DFT results

When HgBiOSe in C2 is calculated with r2SCAN meta-GGA, the conventional cell volume is 362.4 Å³, the number of formula units Z is 4 and the volume per atom is 22.65 Å³.

We ran r2SCAN meta-GGA on Fe2Sb in P4/nmm and found that its unit cell volume (Z = 2) is 97.61 Å³.

We ran r2SCAN+rVV10 on CsLa2Ni2Se2 in R-3m and found that its conventional cell volume (hexagonal axes, 21 atoms) is 581.5 Å³.

We ran SevenNet-l3i5 (machine-learned potential) on ZnSnPAs in I212121 and found that its conventional cell volume is 395.9 Å³ and its number of formula units Z is 4.

When FeGaGe in F-43m is calculated with SevenNet-l3i5 (machine-learned potential), the volume of the unit cell is 183.8 Å³, the number of atoms in the cell is 12 and the volume per atom is 15.31 Å³.

When Heusler Co2MnSb is calculated with DFT-LDA, the conventional cell volume is 200.6 Å³ and the number of formula units Z is 4.

When CuBSe2 in C2/m is calculated with PET-OMat-S (machine-learned potential), the volume of the unit cell (Z = 4) is 304.6 Å³.

When cubic CaSiO3 perovskite in Pm-3m is calculated with rigid-ion Morse (force field), the unit cell volume is 48.31 Å³, the number of atoms in the cell is 5 and the volume per atom is 9.662 Å³.